Q: What does r2SCAN+rVV10 give for monoclinic LiSH·H2O [C2/m, #12]?
A: The cell volume V (Z = 4) is 274.3 Å³.